At the r²SCAN level, BeZn3Se2Te2 in Pmm2 shows a conventional cell volume of 192.7 Å³ and a number of formula units Z of 1.
According to PET-MAD-S 1.6 (machine-learned potential), trinickel silicide in Pm3̄m, #221 has a conventional cell volume of 41.62 Å³ and a number of formula units Z of 1.
At the r²SCAN level, AuRbCsBr in F4̄3m, #216 shows a conventional cell volume (Z = 4) of 606.2 Å³.
At the PBE0 level, lutetium borate in P6₃/m, #176 shows a conventional cell volume (Z = 2) of 141.0 Å³.
At the r²SCAN level, Pt2PSb2Cl in P21 shows a conventional cell volume (Z = 2) of 249.5 Å³ and a volume per atom of 20.79 Å³.
At the PBE level, lithium metaarsenite in R3̄m, #166 shows a conventional cell volume (hexagonal axes, 12 atoms) of 130.4 Å³.
At the PBEsol level, ZrSnCa₂O₆ in Fm3̄m, #225 shows a conventional cell volume (40 atoms) of 534.3 Å³.
At the PBEsol level, CdSnSe₂ in R3m, #160 shows a conventional cell volume (hexagonal axes, 12 atoms) of 341.4 Å³.
According to MEAM (force field), Al₄Ni₃Co in Im3̄m, #229 has a conventional cell volume of 190.2 Å³ and a number of atoms in the cell of 16.
At the PBE level, HfC in P63/mmc shows a conventional cell volume of 59.86 Å³ and a number of formula units Z of 2.
According to r2SCAN0, B1 beryllium oxide has a conventional cell volume of 46.48 Å³ and a number of atoms in the cell of 8.
According to PET-MAD-S 1.6 (machine-learned potential), tetragonal BTO has a conventional cell volume of 64.72 Å³ and a number of formula units Z of 1.